DFT results

[PBEsol] B2 RuHf: unit-cell volume (Z = 1) = 32.87 Å³, volume per atom = 16.44 Å³